Simulation summary

- C7H6HgI2N2 (space group P21/c): r2SCAN+rVV10 mean Bader effective charge Q$_{B}$ of Hg 0.55 e, mean Bader effective charge Q$_{B}$ of C 0.26 e, mean Bader effective charge Q$_{B}$ of N -1.32 e, mean Bader effective charge Q$_{B}$ of H 0.15 e, mean Bader effective charge Q$_{B}$ of I -0.32 e
- Ce6Mg23Sb (space group Fm-3m): r2SCAN mean Bader effective charge Q$_{B}$ of Ce 1.05 e, mean Bader effective charge Q$_{B}$ of Mg -0.20 e, mean Bader effective charge Q$_{B}$ of Sb -1.71 e
- triclinic Ag$_{8}$GeTe$_{6}$ (space group P1, No. 1): r2SCAN+rVV10 mean Bader effective charge Q$_{B}$ of Ag 0.16 e, mean Bader effective charge Q$_{B}$ of Ge 0.46 e, mean Bader effective charge Q$_{B}$ of Te -0.30 e
- monoclinic Mg$_{2}$NiGa$_{6}$ (space group C2/m, No. 12): r2SCAN mean Bader effective charge Q$_{B}$ of Mg 1.59 e, mean Bader effective charge Q$_{B}$ of Ni -0.74 e, mean Bader effective charge Q$_{B}$ of Ga -0.41 e